Computed values

compound  space group  functional  result  experiment
RbBO₂  R-3c  GGA-PBE  lattice parameter along the a axis 13.290 angstrom; lattice parameter c 8.053 angstrom  a = 13.21, c = 7.78 Å
EuCu₂Ge₂  I4/mmm  r²SCAN  plasma frequency 4.39 eV; rms band velocity at the Fermi level 5.21 ×10⁵ m/s; λ × ρ_0 13.7 ×10⁻¹⁶ Ω m²; ω_p,min 4.04 eV; ħω_p (max) 5.02 eV; ρ_0λ along the best axis 11.0 ×10⁻¹⁶ Ω m²  -